CuBSSe (#9) ((100) plane strained biaxially by -0.8%) was studied in DFT-HSE06, where its first-shell Se bond distance (max.) equals 2.082 Å and its out-of-plane strain ε⊥ for the (100) orientation equals 0.491 %.